hexagonal BiAuO$_2$ (space group P6$_3$/mmc) by r2SCAN shifted to the HSE06 gap → refractive index at 589 nm (across c) 2.68, refractive index at 589 nm (along c) 2.46